DFT (r2SCAN) run on cubic Nd2Hf2O7 in Fd-3m finished: G = 100 GPa, elastic modulus = 254 GPa